Calculated properties

Crystal  Symmetry  Method  Result
Mg2AuZn  P21/m, monoclinic  r2SCAN  nearest neighbours (Au–Zn) 2.65 Å; nearest neighbours (Mg–Au) 2.76 Å
RbLiSb2Cl8  P-1, triclinic  r²SCAN+rVV10  nearest neighbours (Li–Cl) 2.42 Å; nearest neighbours (Sb–Cl) 2.42 Å; nearest neighbours (Rb–Cl) 3.16 Å
Zn3In2O6  P21/m, monoclinic  r2SCAN  nearest neighbours (Zn–O) 1.93 Å; nearest neighbours (In–O) 2.02 Å
Pa(SeO3)2F  C2/c, monoclinic  r2SCAN  nearest neighbours (Se–O) 1.69 Å; nearest neighbours (Pa–F) 2.13 Å
Na3Sr2F7  I4/mmm  r2SCAN  nearest neighbours (Na–F) 2.08 Å; nearest neighbours (Sr–F) 2.30 Å
YPd5In2  I4/mmm  r2SCAN  nearest neighbours (Pd–In) 2.76 Å; nearest neighbours (Pd–Pd) 2.93 Å; nearest neighbours (Y–Pd) 2.93 Å
Ca3Sn2Si4O14  C2/c, monoclinic  r2SCAN  nearest neighbours (Si–O) 1.58 Å; nearest neighbours (Sn–O) 2.01 Å; nearest neighbours (Ca–O) 2.23 Å
RbBS3  P21/c, monoclinic  r2SCAN  nearest neighbours (B–S) 1.90 Å; nearest neighbours (Rb–S) 3.39 Å